Simulation summary

When Co3GdP2 in Pmmn, #59 is calculated with DFT (r2SCAN), the magnetisation μ_0M is 1.22 T and the Fermi-level spin polarization is 41 %.